Simulation summary

OFR2 run on CaH2 (P42/mnm, #136) finished: conventional cell volume (Z = 2) = 91.27 Å³
r²SCAN run on Sr4Rh3P (Pmm2) finished: conventional cell volume = 215.8 Å³, number of atoms in the cell = 8, volume per atom = 26.97 Å³